Simulation summary

r²SCAN+rVV10 predicts that amorphous Si₀.₆₁Ca₀.₃₉O₀.₇₂₃N₀.₅₉₁ (remark: a learned potential made the glass) has a density of 2.894 g/cm^3, a tensile modulus of 113.703 GPa, a mean coordination of the cations of 4.799, a mean bond distance of 2.064 Å and a ΔE_f of -2.299 eV per atom. r2SCAN predicts that InAu₄La [F4̄3m] has a density of 13.57 g/cm^3, a mean distance to the closest neighbouring atom of 2.979 Å, an a of 7.988 Å and a mean distance between the gold site and the 6 closest atoms of 2.824 Å. r2SCAN predicts that Mo₄Nd₂LiKO₁₆ [C2/c] has a density of 4.85 g/cm^3. HSE06+D3 gives C2H8CdI2N4Se2 [P21/c] a density of 3.183 g/cm^3, a mean distance to the closest neighbouring atom of 1.405 Å, an a of 10.68 Å, a unit-cell edge length b of 7.707 Å, a cell parameter along the c axis of 15.53 Å and a ∠(a, c) of the conventional cell of 91.52 degrees. r2SCAN gives double perovskite MoCaBa₂O₆ a density of 5.70 g/cm^3, a decomposition energy (negative if stable) of -46 meV/atom and a cohesive energy of 5.83 eV per atom. r2SCAN gives LiOsO3 [R-3] a density of 7.53 g/cm^3, a decomposition energy (negative if stable) of 67 meV/atom and a cohesive energy of 5.09 eV per atom. r2SCAN predicts that Sn₃InAu₄Ba₂ [P4̄m2] has a density of 9.69 g/cm^3. r²SCAN+rVV10 gives amorphous As₁₄Si₅Te₈₁ (remark: a learned potential made the glass) a density of 5.422 g/cm^3, a tensile modulus of 18.449 GPa, a mean coordination of 2.413, a mean bond distance of 2.729 Å and a ΔE_f of 0.109 eV per atom. rVV10 predicts that C₁₀H₁₀I₄N₂Pt [C2/m] has a density of 3.651 g/cm^3, a mean distance to the closest neighbouring atom of 1.396 Å, an a of 10.59 Å, a unit-cell edge length b of 13.12 Å, a cell parameter along the c axis of 7.066 Å and a ∠(a, c) of the conventional cell of 127.1 degrees. r2SCAN gives monazite-type CaSeO₄ a density of 3.86 g/cm^3, a decomposition energy (negative if stable) of 342 meV/atom and a cohesive energy of 4.14 eV per atom. Experimentally, CaSeO4 (tetragonal, I41/a) has a density of 3.93 g/cm³. r2SCAN predicts that Sn₃PtRh₄La₂ [P4̄m2] has a density of 9.74 g/cm^3. r²SCAN+rVV10 predicts that TaGa₂Se₅ [P1̄] has a density of 6.15 g/cm^3, a decomposition energy (negative if stable) of 90 meV/atom and a cohesive energy of 4.19 eV per atom. r2SCAN predicts that Mg₃YN₃ [P6₃/mmc] has a density of 3.68 g/cm^3, a decomposition energy (negative if stable) of 51 meV/atom and a cohesive energy of 4.54 eV per atom. r2SCAN predicts that ordered Mg₀.₅Cd₀.₅Sc [P4/mmm] has a density of 4.213 g/cm^3, a mean distance to the closest neighbouring atom of 3.075 Å, an a of 4.915 Å, a cell parameter along the c axis of 3.698 Å and a mean distance between the cadmium site and the 12 closest atoms of 3.209 Å. r2SCAN predicts that Nb₂ZrC₃ [P3̄m1] has a density of 7.33 g/cm^3, a decomposition energy (negative if stable) of 22 meV/atom, a cohesive energy of 7.65 eV per atom and a DOS at the Fermi level of 0.26 per eV per atom. r²SCAN+rVV10 gives amorphous 61Ta₂O₅-39Al₂O₃ (mol%) (remark: a learned potential made the glass) a density of 6.267 g/cm^3, a tensile modulus of 96.993 GPa, a mean coordination of the cations of 5.177, a mean bond distance of 1.907 Å and a ΔE_f of -3.081 eV per atom. r2SCAN gives EuSc₃B₄O₁₂ [C2/c] (remark: elastically unstable) a density of 3.98 g/cm^3. r²SCAN+rVV10 gives amorphous Sb₂₂Te₇₈ (remark: a learned potential made the glass) a density of 5.897 g/cm^3, a tensile modulus of 20.910 GPa, a mean coordination of 2.523, a mean bond distance of 2.899 Å and a ΔE_f of 0.054 eV per atom. r2SCAN gives rutile NbO₂ a density of 5.873 g/cm^3, a mean distance to the closest neighbouring atom of 2.006 Å, an a of 4.939 Å, a cell parameter along the c axis of 2.895 Å and an average distance between Nb and its 6 nearest neighbours of 2.052 Å. In the lab, NbO2 (P42/mnm) shows a density of 5.9 g/cm³ (rutile type) and a = 4.84 Å (rutile). r2SCAN gives Mo4O9F3 [R3] a density of 4.36 g/cm^3, a decomposition energy (negative if stable) of 45 meV/atom, a cohesive energy of 5.43 eV per atom and a DOS at the Fermi level of 0.34 per eV per atom. r²SCAN+rVV10 gives amorphous Si76Al24 oxynitride with 57% N (remark: a learned potential made the glass) a density of 2.899 g/cm^3, a tensile modulus of 184.605 GPa, a mean coordination of the cations of 4.041, a mean bond distance of 1.735 Å and a ΔE_f of -1.862 eV per atom. r2SCAN gives PtCoFe₂ [P4/mmm] a density of 11.96 g/cm^3, a decomposition energy (negative if stable) of 62 meV/atom, a cohesive energy of 5.15 eV per atom and a DOS at the Fermi level of 0.46 per eV per atom. r²SCAN+U predicts that Fe₂NiO₄ [I2₁2₁2₁] has a density of 5.29 g/cm^3 and a decomposition energy (negative if stable) of 22 meV/atom. Measurements on Fe2NiO4 (inverse spinel, Fd-3m) find a density of 5.33 g/cm³ (powder). r2SCAN predicts that Ti2MnFeRuCu [P4/nmm] has a density of 7.59 g/cm^3, a decomposition energy (negative if stable) of 32 meV/atom, a cohesive energy of 4.94 eV per atom and a DOS at the Fermi level of 0.42 per eV per atom. r2SCAN predicts that CaNiSi [P4/nmm] has a density of 3.83 g/cm^3, a decomposition energy (negative if stable) of 15 meV/atom, a cohesive energy of 4.38 eV per atom and a DOS at the Fermi level of 0.64 per eV per atom. r²SCAN+U predicts that MoAsO₄ [P2₁/c] has a density of 4.62 g/cm^3 and a decomposition energy (negative if stable) of 46 meV/atom. r²SCAN+rVV10 predicts that amorphous Ge10Te77Se13 (remark: a learned potential made the glass) has a density of 5.39 g/cm^3. r2SCAN gives TaInO₄ [C2/c] a density of 8.48 g/cm^3, a decomposition energy (negative if stable) of 84 meV/atom and a cohesive energy of 6.14 eV per atom. r²SCAN+rVV10 predicts that Ag₃PdSr₂Sb₄ [P4̄m2] has a density of 7.24 g/cm^3. r²SCAN+rVV10 gives SnS [R3m] a density of 5.10 g/cm^3, a decomposition energy (negative if stable) of 88 meV/atom and a cohesive energy of 3.70 eV per atom. When SnS (Pnma) is measured, the cohesive energy is 682 kJ/mol (heats of formation). When SnS (orthorhombic, Pnma) is measured, the density is 5.08 g/cm³. r2SCAN predicts that TlTi₆Sb [Pm3̄] has a density of 7.09 g/cm^3, a decomposition energy (negative if stable) of 8 meV/atom, a cohesive energy of 4.34 eV per atom and a DOS at the Fermi level of 1.04 per eV per atom. r2SCAN predicts that Ti3W2N6 [R-3m] has a density of 8.63 g/cm^3, a cohesive energy of 6.44 eV per atom and a DOS at the Fermi level of 0.48 per eV per atom.